Calculated properties

## tin platinum telluride (SnPt2Te6) in P-3m1, trigonal
PBE+D3(BJ) results
unit-cell volume (9 atoms): 234.0 Å³
volume per atom: 26.00 Å³

## silver tin chloride (Ag2SnCl6) in Pnnm, orthorhombic
HSE results
unit-cell volume (18 atoms): 490.5 Å³

## PtHg2 intermetallic in P4/mmm, tetragonal
MS2 results
unit cell volume: 64.98 Å³
number of formula units Z: 1
volume per atom: 21.66 Å³

## CaAgGa3 in I4mm
r²SCAN results
volume of the unit cell: 200.4 Å³
number of atoms in the cell: 10
volume per atom: 20.04 Å³

## gadolinium chloride (GdCl2) in P-3m1, trigonal
r2SCAN+rVV10 results
unit cell volume (Z = 4): 311.8 Å³

## As2Ga3P in Imm2, orthorhombic
GGA-PBE results
volume of the unit cell: 276.5 Å³
number of formula units Z: 2

## Hf3N4 in I-43d
GGA-PBE results
conventional cell volume (28 atoms): 435.8 Å³

## lanthanum sulfide (LaS5) in Cmcm, orthorhombic
r2SCAN+D4 results
volume of the unit cell (Z = 4): 591.8 Å³

## Pt2NiCu9 intermetallic in P4/mmm, tetragonal
MACE-MPA-0 (machine-learned potential) results
cell volume V: 150.8 Å³
number of atoms in the cell: 12

## Ca2Ge3Te5 in Cm
r²SCAN results
unit-cell volume: 602.8 Å³
number of atoms in the cell: 20
volume per atom: 30.14 Å³

## BaBeSi2Te6 in P1, triclinic
r²SCAN results
unit cell volume: 324.6 Å³
number of formula units Z: 1

## molybdenum zinc carbide (Mo2ZnC) in R-3m, rhombohedral
r2SCAN+SOC results
conventional cell volume (hexagonal axes): 159.4 Å³
number of atoms in the cell: 12

## F5Nb2O7V2 in P1, triclinic
r2SCAN+rVV10 results
conventional cell volume (16 atoms): 271.8 Å³
volume per atom: 16.99 Å³

## GeSi in P-4m2, tetragonal
AM05 results
cell volume: 172.1 Å³
number of formula units Z: 4
volume per atom: 21.51 Å³

## L12 HfIr3
TM results
unit cell volume: 60.43 Å³
number of atoms in the cell: 4
volume per atom: 15.11 Å³

## Sr3In2Al2 intermetallic in C2/m, monoclinic
r²SCAN results
unit cell volume (14 atoms): 454.2 Å³

## RhNi3Cu3Al in R3m
r²SCAN results
volume of the unit cell (hexagonal axes, Z = 3): 279.0 Å³
volume per atom: 11.63 Å³

## Cd4SiS6 in Cc
GGA-PBEsol results
conventional cell volume: 992.4 Å³
number of atoms in the cell: 44
volume per atom: 22.55 Å³

## BCu2InTe4 in I-4, tetragonal
r²SCAN results
volume of the conventional unit cell: 414.1 Å³
number of atoms in the cell: 16
volume per atom: 25.88 Å³

## barium hafnium oxide (Ba2HfO4) in I4/mmm, tetragonal
B3LYP results
conventional cell volume: 240.4 Å³
number of formula units Z: 2

## Cu10Au2In3Bi in Pmmm
GGA-PBEsol results
cell volume V: 238.4 Å³
number of atoms in the cell: 16

## Ag2CuSn intermetallic in Pmmn, orthorhombic
PET-OMat-S (machine-learned potential) results
unit cell volume: 143.2 Å³
number of formula units Z: 2

## barium manganese thorium oxide (Ba4Mn3ThO12) in R-3m, rhombohedral
r2SCAN+U results
unit cell volume (hexagonal axes, Z = 3): 861.6 Å³
volume per atom: 14.36 Å³

## yttrium zirconium nitride (YZr2N3) in P-3m1, trigonal
LDA results
unit cell volume (Z = 1): 73.94 Å³
volume per atom: 12.32 Å³